Simulation summary

Calculations on V<sub>3</sub>AsO<sub>9</sub> in Cc with r2SCAN with spin–orbit coupling yield a spin-splitting energy ΔE (VB) of 0.00 meV and a spin-splitting energy ΔE (CB) of 0.00 meV.

With DFT-r2SCAN, we obtain for the (10-10) face of Ga<sub>2</sub>Co<sub>2</sub>Ge in P-3m1 (Ge-terminated, with CoGa beneath and, on the other side, CoGa-terminated, with CoGa beneath) a surface energy γ̄ (mean of top and bottom surfaces) of 1.54 J/m² and an azimuthally averaged mean surface stress (tensile > 0) of 1.5 N/m.